Q: What does r2SCAN+rVV10 give for NbVS4 (Pm)?
A: The energy above hull is 39 meV/atom, the cohesive energy is 5.13 eV/atom and the density is 4.01 g/cm³.

Q: What does r2SCAN+rVV10 give for I6In2Zr (#148)?
A: The energy above hull is 11 meV/atom, the cohesive energy is 3.05 eV/atom, the density is 4.99 g/cm³ and the formation energy with spin-orbit coupling is -0.814 eV/atom.

Q: What does r²SCAN give for Cl6CuLiPd (#102)?
A: The energy above hull is 49 meV/atom, the cohesive energy is 2.87 eV/atom and the density is 3.41 g/cm³.

Task: estimate the r²SCAN result for Cs3O8RbRe2 (#12).
Answer: energy above hull 30 meV/atom, cohesive energy 4.83 eV/atom, density 5.16 g/cm³ and formation energy with spin-orbit coupling -1.918 eV/atom

Task: estimate the r2SCAN+rVV10 result for KCmGeS4 (#4).
Answer: energy above hull 0.0 meV/atom, cohesive energy 4.48 eV/atom, density 4.56 g/cm³, net moment 0.00 μB per formula unit and formation energy with spin-orbit coupling -1.412 eV/atom

Task: estimate the r2SCAN+rVV10 result for C2HN3PbS (Pbca).
Answer: energy above hull 239 meV/atom, cohesive energy 4.80 eV/atom, density 4.21 g/cm³ and formation energy with spin-orbit coupling 0.022 eV/atom

Task: estimate the r2SCAN+rVV10 result for Sr2GaAsTe5 (Cmc21).
Answer: energy above hull 33 meV/atom, cohesive energy 3.49 eV/atom, density 5.59 g/cm³ and formation energy with spin-orbit coupling -0.983 eV/atom

Task: estimate the r²SCAN result for BeN4WZn2 (#31).
Answer: energy above hull 23 meV/atom, cohesive energy 4.82 eV/atom, density 7.18 g/cm³ and formation energy with spin-orbit coupling -0.576 eV/atom

Q: What does r²SCAN give for Cr2Li2N8OSr6 (#2)?
A: The energy above hull is 0.0 meV/atom, the cohesive energy is 4.51 eV/atom and the density is 4.48 g/cm³.

Task: estimate the r2SCAN+rVV10 result for C9H14Br2O2 (#2).
Answer: energy above hull 152 meV/atom, cohesive energy 4.35 eV/atom and density 2.01 g/cm³

Q: What does r²SCAN give for Ca3Al2N4 (P212121)?
A: The energy above hull is 0.0 meV/atom, the cohesive energy is 4.96 eV/atom and the density is 3.12 g/cm³.
Experimentally, Ca3Al2N4 (monoclinic, first polymorph) has a density of 3.097 g/cm³ (single crystal, calculated from X-ray cell).

Task: estimate the r2SCAN+rVV10 result for KCaTbBr6 (P-31c) (remark: 4f levels left out).
Answer: energy above hull 16 meV/atom and density 3.74 g/cm³

Q: What does r2SCAN+rVV10 give for CdRbSb (#194)?
A: The energy above hull is 13 meV/atom, the cohesive energy is 2.15 eV/atom, the density is 4.87 g/cm³ and the formation energy with spin-orbit coupling is -0.495 eV/atom.

Task: estimate the r2SCAN+U result for CoLi2O4Sr (#121).
Answer: energy above hull 38 meV/atom and density 3.97 g/cm³

Task: estimate the r2SCAN+rVV10 result for Br5ClTl3 (#12).
Answer: energy above hull 59 meV/atom, cohesive energy 2.47 eV/atom, density 5.86 g/cm³ and formation energy with spin-orbit coupling -0.674 eV/atom

Task: estimate the r2SCAN+rVV10 result for C10H7F2N3O (#2).
Answer: energy above hull 338 meV/atom, cohesive energy 5.12 eV/atom and density 1.65 g/cm³

Task: estimate the r2SCAN+rVV10 result for AsBa3N (#62).
Answer: energy above hull 26 meV/atom, cohesive energy 3.95 eV/atom and density 5.38 g/cm³

Task: estimate the r2SCAN+rVV10 result for Br2Se2V (#2).
Answer: energy above hull 68 meV/atom, cohesive energy 3.39 eV/atom and density 4.87 g/cm³

Q: What does r2SCAN+rVV10 give for CsTc3Se4Br2 (P21/c)?
A: The energy above hull is 0.0 meV/atom, the cohesive energy is 4.39 eV/atom and the density is 5.49 g/cm³.

Q: What does r2SCAN+rVV10 give for Br8CsK4Rb3 (#166)?
A: The energy above hull is 14 meV/atom, the cohesive energy is 3.15 eV/atom and the density is 3.21 g/cm³.

Q: What does r2SCAN+rVV10 give for Br6CdIr (#12)?
A: The energy above hull is 100 meV/atom, the cohesive energy is 2.71 eV/atom, the density is 5.02 g/cm³ and the formation energy with spin-orbit coupling is -0.497 eV/atom.

Q: What does r²SCAN give for Fr2O7S2 (#2)?
A: The energy above hull is 0.0 meV/atom, the density is 4.59 g/cm³ and the formation energy with spin-orbit coupling is -1.776 eV/atom.

Task: estimate the r2SCAN+rVV10 result for Rb4S4Zr (#137).
Answer: energy above hull 9 meV/atom, cohesive energy 4.00 eV/atom and density 3.04 g/cm³

Task: estimate the r2SCAN+U result for CrMoO3 (#148).
Answer: energy above hull 2 meV/atom and density 6.02 g/cm³